- In2AsP in I-42d: r2SCAN meta-GGA CBM shift per unit temperature at 300 K excluding lattice expansion -0.08 meV/K, zero-point renormalization of the conduction band minimum at fixed lattice parameters -12 meV, conduction band edge shift at 300 K (fixed lattice) -31 meV
- ordered Ga₀.₈₇₅Al₀.₁₂₅P in F4̄3m: r2SCAN meta-GGA temperature derivative of the valence band maximum energy at 300 K without thermal expansion 0.13 meV/K, fixed-lattice zero-point renormalisation of the valence band edge 34 meV, valence band edge shift at 300 K (fixed lattice) 60 meV